AlO3Rh in P6_3/mmc, n-type carriers by r²SCAN + spin-orbit coupling -> Seebeck coefficient α for a doping density of 1e+18/cm³ at 900 K -833 μV/K, Seebeck coefficient α for a doping density of 1e+19/cm³ at 900 K -635 μV/K, Seebeck coefficient α for a doping density of 1e+20/cm³ at 900 K -437 μV/K, Seebeck coefficient α for a doping density of 1e+21/cm³ at 900 K -243 μV/K